GaInIrSr (R3m) | r2SCAN | DOS at the Fermi level (SOC included) 0.35 per eV per atom
AlIr3Zr2 (P6_3/mmc) | r2SCAN | DOS at the Fermi level (SOC included) 0.73 per eV per atom | cohesive energy with SOC 6.63 eV per atom
SnInCu4Mn2 (R-3m) | r2SCAN | DOS at the Fermi level (SOC included) 0.25 per eV per atom
Cu3PtPd3 (R-3) | r2SCAN | DOS at the Fermi level (SOC included) 0.81 per eV per atom
Hf2InTe4 (P2/m) | r2SCAN+rVV10 | DOS at the Fermi level (SOC included) 0.38 per eV per atom
In2AuRh (P4/mmm) | r2SCAN | DOS at the Fermi level (SOC included) 0.47 per eV per atom
LuPtP (P-6m2) | r2SCAN | DOS at the Fermi level (SOC included) 0.33 per eV per atom | cohesive energy with SOC 5.64 eV per atom